First-principles data

We ran HSE06 on IrO3Sr (space group Cmcm) (remark: other calculations of this phase find no net moment) and found that its magnetic moment per formula unit is 1.0 μB.
We ran PBEsol on OSc6 (space group P-31m) and found that its magnetic moment per formula unit is 0.00 μB.
When IrMo3Te5 (space group P-1) is calculated with r2SCAN+rVV10, the magnetic moment per formula unit is 0.00 μB.
We ran r2SCAN on BaGaMg (space group P4/nmm) and found that its magnetic moment per formula unit is 0.00 μB.
We ran LDA+U on DyNiSb (space group F-43m) (remark: other calculations of this phase find no net moment) and found that its magnetic moment per formula unit is 4.99 μB.
We ran r2SCAN on Fe4Al3 (space group I4/mmm) and found that its magnetic moment per formula unit is 0.00 μB.
When Cu3(PO4)2 (space group R3) is calculated with r2SCAN+U, the magnetic moment per formula unit is 0.00 μB.
We ran r2SCAN on La4NbO12VZn2 (space group P-1) (remark: the magnetic order is undecided) and found that its magnetic moment per formula unit is 2.0 μB.
When CaLaIrI (space group P-3m1) is calculated with r2SCAN+rVV10, the magnetic moment per formula unit is 0.00 μB.
When FeO8V2Zn2 (space group Cmce) is calculated with r2SCAN (remark: another spin order may be lower), the magnetic moment per formula unit is 4.00 μB.
We ran vdW-DF-cx on GeSSe (space group Pnna) and found that its magnetic moment per formula unit is 0.00 μB.
When Ba2FeO6Sn (space group P4/mmm) is calculated with r2SCAN (remark: other calculations of this phase find no net moment), the magnetic moment per formula unit is 3.98 μB.
We ran r2SCAN on BaMn2Bi2 (space group I4/mmm) (remark: not the ground state) and found that its magnetic moment per formula unit is 8.72 μB.
When RuSnY4 (space group C2/c) is calculated with r2SCAN, the magnetic moment per formula unit is 0.59 μB.
We ran r2SCAN+rVV10 on CuPtMo2S6 (space group C2221) (remark: the magnetic order is undecided) and found that its magnetic moment per formula unit is 0.51 μB.
We ran PBEsol on NaLa2RuO6 (space group C2/m) (remark: not the ground state) and found that its magnetic moment per formula unit is 3.0 μB.
We ran r2SCAN on Co2HfIn (space group Fm-3m) and found that its magnetic moment per formula unit is 0.00 μB.
We ran HSEsol on CsCd2Cl5 (space group P-3m1) and found that its magnetic moment per formula unit is 0.00 μB.
When BaF8RbZn2 (space group I-4) is calculated with r2SCAN, the magnetic moment per formula unit is 1.00 μB.
When L12 FePd3 is calculated with revPBE, the magnetic moment per formula unit is 4.29 μB.
When Bi3Te2S2 (space group C2/m) is calculated with r2SCAN+rVV10, the magnetic moment per formula unit is 0.00 μB.
We ran HSE06 on geikielite (MgO3Ti) and found that its magnetic moment per formula unit is 0.00 μB.
When Co2Ni3Pt (space group Amm2) is calculated with r2SCAN (remark: another spin order may be lower), the magnetic moment per formula unit is 6.31 μB.
When C15 Co2Sc is calculated with vdW-DF2, the magnetic moment per formula unit is 1.72 μB.